DFT results

| Crystal | Symmetry | Theory | Unit cell volume [Å³] | Number of atoms in the cell |
|---|---|---|---|---|
| monoclinic Cs$_2$SiTe$_4$ | C2/m | r²SCAN+rVV10 | 1204 | 28 |